First-principles data

K3Mg2Cl6F (I4/mmm) by r²SCAN+rVV10 -> average electron effective mass 0.44 m_0
Ag2GaAlS4 (I-4) by PBEsol -> average electron effective mass 0.18 m_0
Ba2Sr3Ta4O15 (P3m1) by r2SCAN -> average electron effective mass 0.84 m_0
SrBi2O4 (C2/m) by r²SCAN+D3(BJ) -> average electron effective mass 0.45 m_0
Mg4Mo2O9 (C2/c) by HSE06 with spin-orbit coupling where it matters, over all directions (remark: without spin-orbit coupling) -> average electron effective mass 8.83 m_0
TlGaF6 (R-3) by TASK -> average electron effective mass 0.69 m_0
C8H8Cl4N4Zn (Cmcm) by r²SCAN+rVV10 -> average electron effective mass 2.90 m_0
KZnCrF6 (P-31c) by r²SCAN+U -> average electron effective mass 23.00 m_0
BaWS4 (I41/a) by PBEsol -> average electron effective mass 1.29 m_0
CsPbInBr5Cl (P1), pressure: 3 GPa by PBEsol (remark: doubtful) -> average electron effective mass 0.64 m_0
irarsite (IrAsS) (P213) by r2SCAN -> average electron effective mass 0.72 m_0
Zn2AlNS2 (Cmc21) by PBEsol -> average electron effective mass 0.21 m_0
Rb2TeBr5Cl (I4) by r2SCAN -> average electron effective mass 0.49 m_0
Rb2NaLiS2 (P-4m2) by rMGGAC -> average electron effective mass 0.36 m_0
Ac4AsPH4Br2 (C2/m) by LDA -> average electron effective mass 0.33 m_0
W3MoSe6Te2 (Pmm2), +6.75% shear, axes [010] and [001] by r²SCAN+rVV10 -> average electron effective mass 0.59 m_0
BaTiS4 (C2/c), (100) in-plane biaxial strain of +2%, no out-of-plane cell relaxation by r2SCAN (remark: doubtful) -> average electron effective mass 2.80 m_0
C13H14BrNO4 (C2) by r²SCAN+rVV10 -> average electron effective mass 49.00 m_0
LiAlTi2O6 (Pmm2) by PBEsol (remark: doubtful) -> average electron effective mass 2.96 m_0
B5AlN4P2 (R3), (0001) biaxial strain, ε = -1% by PBEsol -> average electron effective mass 0.74 m_0
NaZnGaF6 (P-31c) by r2SCAN -> average electron effective mass 0.57 m_0
Cs2MoO2S2 (P21/c) by r²SCAN+rVV10 -> average electron effective mass 4.00 m_0
Ag2Zn2AlGaSe6 (P1), -3% uniaxial strain along [010] by HSE06 -> average electron effective mass 0.14 m_0
Sc2Te3 (C2/c) by r²SCAN+rVV10 -> average electron effective mass 0.36 m_0